Calculated properties

formula	space group	method	result
Hf₃O (112̄3) surface	#167	DFT-r2SCAN	work function 3.88 eV
CoCsF₃	#12	r²SCAN+U	elastic constant (C44) 18.9 GPa; elastic constant (C55) 19.3 GPa; elastic constant (C66) 21.6 GPa; elastic constant (C15) -0.9 GPa; elastic constant (C25) 0.4 GPa; elastic constant (C35) 0.3 GPa